MoRu (#65) by PBEsol+DMFT at 600 K with a fixed double counting, paramagnetic => PM-state E_gap (DMFT) 0.0 eV, effective mass enhancement from dynamical mean-field theory 1.12, linear specific-heat coefficient γ (DMFT, per f.u.) 2.7 mJ/(mol K²), DMFT local moment μ_loc (instantaneous) 1.764 Bohr magnetons, local magnetic moment at long times in dynamical mean-field theory 0.08 Bohr magnetons [observed: Mo0.5Ru0.5 (alloy): band gap = 0 eV (a metal, no gap)]
Fe5Ni6Zn (Immm) by r2SCAN => elastic constant C11 236 GPa, elastic constant C12 165 GPa, elastic constant C13 150 GPa, elastic constant C22 272 GPa, elastic constant C23 161 GPa, elastic constant C33 237 GPa
Na₃VO₄·3H₂O (#146), small hole polaron by r2SCAN => polaron stabilization energy 0.82 eV, height of the level above the top of the valence band 1.87 eV, distortion energy E_dist 1.05 eV
MgZn₇Co₁₆S₃₂(100) surface (#215), NSP calculation by r2SCAN => E_surf 0.96 J m⁻²
V₃Si₂O₈ (#7) by Boltzmann equation in r²SCAN+U (remark: without scattering by spins) => ratio of κph along the most conductive direction to that along the least conductive (300 K, Boltzmann equation, r²SCAN+U) 1.04, κ_lat along the lowest-conductivity axis (T = 300 K, BTE, r²SCAN+U) 14.40 W m-1 K-1, isotropically averaged lattice contribution to the thermal conductivity at 300 K (DFT+U, r2SCAN functional) 14.64 W m-1 K-1
AlB₂P₂As (#44), pressurized to 2.5 GPa by rSCAN => calculated minimum direct band gap 0.525 eV
K₂PdCl₄F₂ (#139) by r²SCAN with spin–orbit coupling => SOC-induced valence-band spin splitting 0.00 meV, α (VB spin splitting) 0.00 eV Å, spin splitting of the conduction band 0.00 meV, coefficient α of the linear-in-k spin splitting in the conduction band 0.00 eV Å
Ca₅Ag₂Sn₅ (#12) by r2SCAN => shortest Ag–Sn distance 2.79 angstrom, minimum Sn–Sn interatomic distance 3.03 angstrom, shortest Ca–Sn distance 3.12 angstrom, shortest Ca–Ag distance 3.23 angstrom
Zn₄Ga₄Al₃ (#2) by r2SCAN => N_3d(EF) of Zn in states/(eV·Zn atom) 0.012, N_4s(EF) of Ga in states/(eV·Ga atom) 0.11, N_4p(EF) of Ga in states/(eV·Ga atom) 0.29, N_3p(EF) of Al in states/(eV·Al atom) 0.27
K3CuSn4 (Pmmn) by r2SCAN => average volume per atom 35.4 Å^3/atom
Ba2Y(BO3)2Cl (P21/m) by r2SCAN => average atomic basin volume of barium from Bader analysis 25.0 Å³, average atomic basin volume of yttrium from Bader analysis 12.1 Å³, average atomic basin volume of boron from Bader analysis 1.7 Å³, average atomic basin volume of oxygen from Bader analysis 15.7 Å³, average atomic basin volume of chlorine from Bader analysis 32.7 Å³
Cu₂InAlTe₄ (#121), Al-on-In antisite defect, growth conditions giving the lowest defect formation energy by r²SCAN+rVV10 with HSE06 band edges => defect formation energy of the 0 charge state for EF at the valence band edge 0.07 eV
KYGeS₄(104̄) surface (#4), top layer K (out of K₂Y₂), then S, half a layer of K₂Y₂, Ge, 3 S, S, 3 S, Ge, KY₂ (out of K₂Y₂) and Ge by r²SCAN+rVV10 => unoccupied surface-state depth (Ec − Ess) 0.24 eV, directionally averaged tensile surface stress -0.1 N/m
Mg₄VO₅ (#12) by r²SCAN+U => shear modulus 129 GPa, Young's modulus E 310 GPa
molybdenum mononitride (#156), substitutional In impurity at the Mo site, site fraction 1/18 by r2SCAN => energy of substitution 2.33 eV
ThCr2Si2-type SrCo₂Si₂(101) surface, top layer Si, then Co by r2SCAN => directionally averaged tensile surface stress -0.1 N/m